WC run on CrNi9Sc2 in P4/mmm (remark: another spin order may be lower) finished: total magnetic moment = 0.86 μB per formula unit
DFT (PBE) run on Sm3O3I2Cl in Cmme (remark: 4f moments left out) finished: total magnetic moment per formula unit = 0.00 μ_B
hybrid DFT (HSE06) run on SeSn in Pm-3m finished: net moment = 0.00 μB/formula unit
BLYP run on Th3P4-type La3S4 finished: total magnetic moment per formula unit = 0.00 μ_B
DFT (r2SCAN) run on BeLiSb in F-43m finished: net magnetic moment = 0.00 μB/formula unit
hybrid DFT (HSE06) run on Ba8O24Sb4Zr3 in P-3m1 finished: total spin moment = 0.00 μB/formula unit
DFT (r2SCAN) run on AlNi2Ti in P6_3/mmc finished: magnetic moment = 0.00 μB/formula unit
r2SCAN+U+rVV10 run on I4MnSr in C2/m finished: magnetic moment = 0.00 μB/formula unit